Computed values

Crystal & Space group & System & Method & Remark & Magnetic moment [μB/atom] \\
\hline
InMnRb2Br6 & #225 & - & r2SCAN+U+rVV10 & - & 0.00 \\
FeTi6N4 & Cmcm & - & r2SCAN meta-GGA & - & 0.00 \\
Cr2Zr & #227 & with the lattice vectors of NbCr2 & DFT-LDA & - & 0.00 \\
NdO2 & #12 & - & HISS & - & 1.00 \\
Pd2Mn & #12 & - & PBEsol+SOC & not the ground state & 1.51 \\
TaNaRbCl6 & #163 & - & r2SCAN+rVV10 & - & 0.11 \\
RbFeSe2 & C2/c & +1.6% biaxial strain in the (010) plane, other dimensions held & HSE12s & - & 0.00 \\
PaMn4CuS8 & #160 & - & r2SCAN meta-GGA & - & 0.57 \\